DFT results

In experiments on Y2O3 (cubic, Ia-3) at ambient pressure, the band gap is 5.6 eV. At the HSE level, yttrium oxide (Y₂O₃) [Pbcn, no. 60] (under an applied pressure of 20 GPa) shows a calculated band gap of 6.13 eV.
According to EV93, a neutral Sn vacancy (site 1 of 2) in Pd15AgSn4 [P4/mmm] (40-atom cell) has a density of states within about 0.4 eV of the Fermi level of 0.689 states/eV per atom.
At the r²SCAN+rVV10 level, tetraindium triselenide (In₄Se₃) [Pnnm, no. 58] shows a mean on site force constant (In) of 87 N/m and a mean on site force constant (Se) of 85 N/m.
At the r²SCAN+rVV10 level, Ba₂AlSbSe₅ [Cmc2₁, no. 36] shows an isochoric specific heat at 298 K of 0.262 J/(g K).
At the HSE level, BaAuZnGa2 [I-4m2] (remark: without LO-TO splitting) shows a top optical phonon of 164 cm-1.
According to a dielectric-dependent hybrid+SOC, β-Al₀.₂₅In₀.₂₅Ga₁.₅O₃/β-AlₓIn₁₋ₓGaO₃ (x = 0.5) on β-Al₀.₅In₀.₅GaO₃(−201) (remark: this method failed a lab check: barrier for holes) has a hole barrier from the first layer into the second of -0.230 eV.
According to r²SCAN, Hf₂Te [C2/m, no. 12] (600 K) (remark: metallic, and in good metals electrons carry most of the heat; by r2SCAN, their part is 6.3 W/(m K) at 300 K; the lattice part leaves out scattering by electrons, so may be too high) has a lattice thermal conductivity of 1.7 W/(m K), an isotopically pure lattice thermal conductivity of 1.7 W/(m K), a lattice thermal conductivity in 100 nm grains of 1.3 W/(m K), a lattice thermal diffusivity of 0.97 mm²/s, an isochoric heat capacity of 1.71 MJ/(m³ K) and a heat capacity weighted anharmonic linewidth percent of frequency of 1.6.
According to GGA-PBEsol, Ba₂Ir₄In₃Ga [P-4m2, no. 115] (remark: doubtful) has a density of states within about 0.2 eV of the Fermi level of 0.475 states/eV per atom.
According to r²SCAN, BaIrO₂ [Cmcm, no. 63] has a volume of 17.2 Å³/atom.
At the r²SCAN with HSE06 band edges level, the point defect Cl(Se) in lanthanum fluoride selenide (LaSeF) [P6₃/mmc, no. 194] (growth conditions giving the lowest defect formation energy) (remark: further charges may be stable) shows a formation energy with Fermi level at valence band top (charge +1) of -2.32 eV.
At the r²SCAN+U level, CrWO₄ [Pc, no. 7] shows an electron mass (at 19° from [101]) of 1.1 m_e, an electron mass (at 13° from [10−1]) of 1.5 m_e and an electron mass (along b) of 2.9 m_e.
According to r²SCAN+rVV10 with HSE06 band edges, the ZnSe(111)A/Ag₂BaSnS₄(010) heterojunction has a valence offset (film less substrate) of -0.891 eV and a conduction offset (film less substrate) of 0.130 eV.
According to r²SCAN+DMFT at 600 K with a fixed double counting, TiW₃ [Fm-3m, no. 225] has a magnetic ions' share of the states at the poorer edge of the gap by DMFT, taken as 0 if there is no gap or a wide band sets it of 0.00 %.
According to r²SCAN+rVV10, NH₄SbCl₆ [C2/c, no. 15] has a quadrupole coupling size (Sb) of 21.6 MHz and a highest NQR line (Sb) of 6.45 MHz.
At the r²SCAN+rVV10 level, a film of Ta₂Si(211) on Cu₂ZnSiS₄(110) (remark: this method failed a lab check: work of separation) shows a work of separation of 1.75 J/m².
At the r²SCAN level, NaPdPtO4 [Imma] shows a Neel temperature of 38 K, a mean field temperature of 51 K, a Curie Weiss temperature of -29 K, a magnon bandwidth of 33 meV, a fastest magnon speed of 15 km/s and a slowest magnon speed of 9.8 km/s.
At the r²SCAN level, Fe3Co [P4/mmm] shows a reflectance (450 nm) of 53 %, a reflectance (550 nm) of 52 %, a reflectance (633 nm) of 53 % and a reflectance (650 nm) of 54 %.
At the r²SCAN and HSE06 level, AgMg3(CO3)4 [C2] shows an elastic constant (C46) of -16.7 GPa.
At the r²SCAN+rVV10 level, C₈H₁₂N₂O₄S₂Zn [P2₁, no. 4] shows a mean Bader charge (N) of -1.12 e, a mean Bader charge (H) of 0.14 e, a mean Bader charge (Zn) of 1.32 e, a mean Bader charge (C) of 0.54 e, a mean Bader charge (O) of -1.27 e and a mean Bader charge (S) of -0.01 e.
According to PET-OMAD-S (machine-learned potential), the neutral point defect Cu(Pd) (site 6 of 7) in Pd₁₄CuBi [Amm2, no. 38] (32-atom cell, chemical potentials of the pure elements) has a defect formation energy of 0.08 eV.
According to r²SCAN+SOC, negative charge carriers (e⁻) in potassium hexafluorotitanate (K₂TiF₆) [P-3m1, no. 164] (remark: The electrons are so heavy that they may hop rather than move in bands, which the calculation assumes) has a highest power factor over relaxation time (300 K) of 6.1 ×10¹⁰ W/(m K² s), a highest power factor over relaxation time (600 K) of 4.3 ×10¹⁰ W/(m K² s) and a highest power factor over relaxation time (900 K) of 3.1 ×10¹⁰ W/(m K² s).
At the r²SCAN+rVV10 level, the (0001) surface of TlZr2AsTe2 [P-3m1] shows a surface energy of 0.35 J/m2.
According to r²SCAN+U, Ca2Fe3O8 [P-1] has an energy of formation of -2.00 eV/atom.
At the HSE level, Sr₃Cu₂Zn₂Sb₄ [P-3m1, no. 164] shows a calculated band gap with spin-orbit coupling of 0.00 eV.
According to r²SCAN+rVV10 with HSE06 band edges, the Pb₃O₄(100)/CaZn₂P₂(0001) heterojunction has a valence offset (film less substrate) of -1.61 eV and a conduction offset (film less substrate) of -1.36 eV.
According to N12, ZnAgIn [P4/nmm] (on the lattice of AuAgIn) has a calculated band gap of 0.00 eV.
At the r²SCAN level, HfZr2Ni2Pd2Sb4 [Pm] shows an energy of formation of -0.64 eV/atom.
According to r²SCAN+rVV10 with HSE06 band edges, I-42d AgGaSe2(110) on I-42d MgGeP2(110) has a valence offset (film less substrate) of 0.109 eV and a conduction offset (film less substrate) of -0.587 eV.
According to r²SCAN+rVV10, a film of hexagonal YSi₂(10-10) on FeSi(100) has a shortest distance across of 2.13 Å and an interface dipole of -0.108 eV.
According to r²SCAN+U shifted to the HSE06 gap, KCo₂F₆ [C2/m, no. 12] has a refractive index at 589 nm (along b) of 0.94, a refractive index at 589 nm (at 46° from a) of 1.50 and a refractive index at 589 nm (at 21° from c) of 1.60.
At the r²SCAN+rVV10 with HSE06 band edges level, the trigonal GeO₂(10-10)/MgAl₂C₂(0001) heterojunction shows a valence offset (film less substrate) of -3.87 eV and a conduction offset (film less substrate) of -0.962 eV.
At the r²SCAN level, Ba2TaN3 [Cmcm] shows a bulk modulus of 78 GPa.